Computed values

Zr$_{10}$AgAu (C2/m) / r2SCAN (remark: without LO-TO splitting) / highest phonon wavenumber at q = 0 (without LO–TO splitting) 194 1/cm
Ca$_{2}$RhZrO$_{6}$ (P2$_{1}$/c) / HSE06 / maximum absolute local magnetic moment on Rh (atomic-sphere integration) 0.58 μ_B